{"formula": "WMo₃S₅Se₃", "sg": "Cm", "xc": "MACE-MPA-0+D3(BJ) (machine-learned potential)", "unit cell volume [Å³]": 448.8, "number of formula units Z": 2, "volume per atom [Å³]": 18.70}
{"formula": "Ga₅ScN₆", "sg": "C2/m", "xc": "PET-MAD-S 1.6 (machine-learned potential)", "volume of the unit cell (Z = 2) [Å³]": 231.6}
{"formula": "Li2TaNbO6", "sg": "R-3", "xc": "PBEsol", "volume of the conventional unit cell (hexagonal axes) [Å³]": 315.2, "number of formula units Z": 3}
{"formula": "Li₃Ti₃Mo₄Si₄N₁₆", "sg": "P3̄m1", "xc": "r2SCAN", "unit-cell volume (Z = 1) [Å³]": 300.6}
{"formula": "cubic CoSe₂", "sg": "Pa3̄", "xc": "r²SCAN+rVV10", "unit-cell volume (12 atoms) [Å³]": 200.4, "volume per atom [Å³]": 16.70}
{"formula": "GeSi₃", "sg": "R3m", "xc": "PBE", "volume of the conventional unit cell (hexagonal axes) [Å³]": 253.8, "number of formula units Z": 3}
{"formula": "Eu(BH₄)₂", "sg": "Pbcn", "xc": "r2SCAN", "unit cell volume [Å³]": 420.2, "number of atoms in the cell": 44, "volume per atom [Å³]": 9.550}
{"formula": "Ba3MgCd5As6", "sg": "I-4m2", "xc": "HSE06+D3", "conventional cell volume [Å³]": 741.9, "number of formula units Z": 2, "volume per atom [Å³]": 24.73}
{"formula": "AgScSnS₄", "sg": "Imma", "xc": "PBEsol", "unit cell volume (Z = 4) [Å³]": 605.7}
{"formula": "AcVO₃", "sg": "Imma", "xc": "r²SCAN+U", "volume of the conventional unit cell (20 atoms) [Å³]": 252.4, "volume per atom [Å³]": 12.62}
{"formula": "PbZn₂SSe₂", "sg": "P3̄m1", "xc": "PET-OMat-S (machine-learned potential)", "unit cell volume (6 atoms) [Å³]": 129.7}
{"formula": "AgHgSbSe₂", "sg": "P2₁/m", "xc": "r²SCAN+rVV10", "unit cell volume (10 atoms) [Å³]": 284.2, "volume per atom [Å³]": 28.42}